Computed values

r2SCAN+rVV10 with HSE06 band edges predicts that C2/c SrAl4O7(110) on Fd-3m Si(100) has a VBO (SrAl4O7 − Si) of -3.72 eV and a CBO (SrAl4O7 − Si) of 0.761 eV.

DFT (PBEsol) predicts that SrCuGe (P63/mmc) (-0.8% biaxial strain in the (11-20) plane) (remark: without LO-TO splitting) has a maximum zone-center phonon frequency (no LO-TO splitting) of 231 cm^-1.

r2SCAN+rVV10 gives Fm-3m ZrO2(110) grown on P-31m Li2ZrF6(10-10) a work per unit area to separate the interface into two free surfaces of 0.99 J/m², a minimum atom–atom distance between film and substrate of 1.88 Å and an interface dipole barrier of -0.14 eV.

DFT (r2SCAN) gives LuAuO2 (R-3m) an incompressibility of 134 GPa.